{"compound": "Zr2N", "space_group": "R-3m", "method": "DFT-PBEsol", "cell volume (hexagonal axes) [Å³]": 143.3, "number of atoms in the cell": 9}
{"compound": "Sr3Mg2", "space_group": "P4/mmm", "method": "DFT-PBEsol", "cell volume (Z = 2) [Å³]": 387.1}
{"compound": "Co5Al3O12", "space_group": "C2/m", "method": "r²SCAN+U", "cell volume [Å³]": 735.2, "number of formula units Z": 4, "volume per atom [Å³]": 9.190}
{"compound": "Hf2TaTiCr8", "space_group": "P-4m2", "method": "AM05", "cell volume (12 atoms) [Å³]": 163.6, "volume per atom [Å³]": 13.64}
{"compound": "C7H4Br2O", "space_group": "P21/m", "method": "rVV10", "cell volume [Å³]": 353.2, "number of atoms in the cell": 28, "volume per atom [Å³]": 12.62}
{"compound": "Zr3N2O3", "space_group": "Cmcm", "method": "SevenNet-l3i5 (machine-learned potential)", "cell volume (32 atoms) [Å³]": 473.0}
{"compound": "ZrNbCrN3", "space_group": "Imm2", "method": "DFT-PBEsol", "cell volume (Z = 2) [Å³]": 124.1}
{"compound": "Sr2YAlO5", "space_group": "P42/mnm", "method": "DFT-r2SCAN", "cell volume [Å³]": 1084, "number of atoms in the cell": 72}
{"compound": "Mo12Pt2AgAl", "space_group": "P2/m", "method": "SCAN", "cell volume (16 atoms) [Å³]": 245.2}
{"compound": "Sc9Al3O2", "space_group": "P-3m1", "method": "DFT-r2SCAN", "cell volume (Z = 1) [Å³]": 255.9}
{"compound": "DyNiPtO4", "space_group": "P-1", "method": "r²SCAN+U", "cell volume (14 atoms) [Å³]": 157.8}
{"compound": "ScAlPAs", "space_group": "R3m", "method": "DFT-r2SCAN", "cell volume (hexagonal axes) [Å³]": 586.1, "number of formula units Z": 6}
{"compound": "ZrCd3", "space_group": "Pm-3m", "method": "AM05", "cell volume [Å³]": 81.02, "number of atoms in the cell": 4, "volume per atom [Å³]": 20.26}
{"compound": "CaSO4 (calcium sulfate)", "space_group": "I-4", "method": "DFT-HSE06", "cell volume [Å³]": 294.0, "number of atoms in the cell": 12, "volume per atom [Å³]": 24.50}
{"compound": "Cs3Sb2I9", "space_group": "P-3m1", "method": "r²SCAN+D4", "cell volume [Å³]": 648.6, "number of formula units Z": 1}
{"compound": "NaTl2InF6", "space_group": "Fm-3m", "method": "DFT-r2SCAN", "cell volume [Å³]": 647.2, "number of atoms in the cell": 40}